MgZrFe2Co2 (Imm2) by r²SCAN => net moment 6.98 μB/formula unit
CsFeO2 (#122) by GGA-PBE => total magnetic moment per formula unit 0.00 μB
Hf3Ru3SiAs2 (#189) by r²SCAN => magnetic moment 0.00 μB/formula unit
Ti6NbMn2 (#12) by r²SCAN => magnetic moment 0.00 μB per formula unit
Cs2NaFeClF5 (I4mm) by DD-r2SCANH (remark: another spin order may be lower) => magnetic moment 5.0 μB/formula unit
MgRh6Si4 (P-6m2) by r²SCAN => net magnetisation 0.00 μB per formula unit
Ba2RhZnSe6 (Fm-3m) by BLYP (remark: another spin order may be lower) => total magnetic moment 2.29 μB/formula unit
BaMn2UO6 (#225) by r2SCAN+U (remark: the magnetic order is undecided) => magnetic moment 10.07 μB per formula unit